- potassium bismuth arsenide (K3BiAs2) in C2, monoclinic: DFT-r2SCAN total magnetic moment per formula unit 0.00 μB
- Ba5In2Sn in I4/mcm: DFT-r2SCAN total magnetic moment per formula unit 1.65 μB
- BaMoWO6 in P312: SOGGA (remark: another spin order may be lower) total magnetic moment per formula unit 2.00 μB
- Co-Ni-Ag compound Co2Ni3Ag in P4/mmm, tetragonal: rVV10 (remark: another spin order may be lower) total magnetic moment per formula unit 5.16 μB
- K-Zn compound KZn13 in Fm-3c, cubic: DFT-r2SCAN total magnetic moment per formula unit 0.00 μB
- Ta-Ni-Os compound TaNiOs2 in Ama2, orthorhombic: DFT-r2SCAN total magnetic moment per formula unit 0.00 μB
- niobium manganese germanide (NbMnGe) in P4/nmm, tetragonal: DFT-r2SCAN total magnetic moment per formula unit 2.36 μB
- V5Si2N8 in P-6m2, hexagonal: DFT-r2SCAN (remark: the magnetic order is undecided) total magnetic moment per formula unit 0.65 μB
- WMoS3 in R3m: r2SCAN+rVV10 total magnetic moment per formula unit 0.00 μB
- potassium chromium selenide (KCrSe2) in R-3m, rhombohedral: DFT-PBE total magnetic moment per formula unit 3.0 μB
- Cu2S in P43212: DFT-r2SCAN total magnetic moment per formula unit 0.00 μB
- K-Ba-Bi compound KBaBi in F-43m, cubic: DFT-r2SCAN total magnetic moment per formula unit 0.00 μB
- scandium titanium oxide (Sc4Ti3O12) in R3m, rhombohedral: DFT-r2SCAN total magnetic moment per formula unit 0.00 μB
- CdCu2SiTe2Se2 in Fmm2, orthorhombic: r2SCAN+rVV10 total magnetic moment per formula unit 0.00 μB
- YSbSe4 in P-3m1: r2SCAN+rVV10 total magnetic moment per formula unit 0.00 μB
- Sn8Tl7NaP8S32 in P1, triclinic: HSEsol total magnetic moment per formula unit 0.00 μB
- hafnium zirconium oxide (HfZr2O6) in P42/mnm, tetragonal: DFT-HSE06 total magnetic moment per formula unit 0.00 μB
- Ti3Tc2Os2Sb2 in R-3m: DFT-r2SCAN total magnetic moment per formula unit 0.00 μB
- rhodium indium telluride (Rh2InTe) in P21/c, monoclinic: r2SCAN+rVV10 total magnetic moment per formula unit 0.00 μB
- CaNbBO in Cmcm: DFT-r2SCAN total magnetic moment per formula unit 0.00 μB
- Rb3Ba5TiNb3O17 in P1, triclinic: DFT-r2SCAN total magnetic moment per formula unit 0.00 μB
- yttrium rhodium germanide (YRhGe) in Pnma, orthorhombic: DFT-r2SCAN total magnetic moment per formula unit 0.00 μB
- CuAs2O6 in P42/mnm, tetragonal: r2SCAN+U total magnetic moment per formula unit 0.00 μB
- Ti6Ni5Ga in P-1: DFT-r2SCAN (remark: the magnetic order is undecided) total magnetic moment per formula unit 2.59 μB
- NiSbO2Cl in P21/m: r2SCAN+U+rVV10 total magnetic moment per formula unit 0.00 μB
- Mo2V4SrBaO16 in C2/m, monoclinic: DFT-HSE06 (remark: another spin order may be lower) total magnetic moment per formula unit 4.00 μB
- sodium strontium lutetium chloride (NaSrLuCl6) in P-31c, trigonal: DFT-PBE total magnetic moment per formula unit 0.00 μB
- CrMn2GeS6 in R3, rhombohedral: DFT-r2SCAN total magnetic moment per formula unit 10.38 μB
- manganese iron nickel antimonide (MnFe2Ni4Sb4) in P-42m, tetragonal: DFT-r2SCAN total magnetic moment per formula unit 11.0 μB
- strontium manganese bismuth oxide (Sr5Mn2BiO10) in I4/mmm, tetragonal: DFT-r2SCAN (remark: another spin order may be lower) total magnetic moment per formula unit 7.00 μB
- potassium gold fluoride (KAuF4) in P4/mcc, tetragonal: DFT-r2SCAN total magnetic moment per formula unit 0.00 μB
- magnesium molybdenum oxide (MgMo2O7) in P21/c, monoclinic: DFT-r2SCAN total magnetic moment per formula unit 0.00 μB